DFT results

Within r2SCAN meta-GGA, Au₂S (Cmcm, No. 63) is found to have a C11 of 169 GPa, a C12 of 48.4 GPa, a C13 of 40.8 GPa, a C22 of 72.8 GPa, a C23 of 55.0 GPa and a C33 of 77.6 GPa.
Within DFT (PBEsol), V₆WSi (Pm-3, No. 200) is found to have a K_0 of 213 GPa.
AlGeTe (R-3m, No. 166) was studied in r2SCAN+rVV10, where its E_hull equals 0.0 meV atom⁻¹, its crystal binding energy relative to isolated atoms equals 3.77 eV per atom, its ρ equals 4.47 g/cc and its formation energy per atom including spin-orbit coupling equals -0.325 eV per atom.
Fr₂Na₃Cl₅ (C2/m, No. 12) was studied in DFT (PBEsol) (remark: doubtful), where its hole effective mass (harmonic mean over directions) equals 3.516 m₀.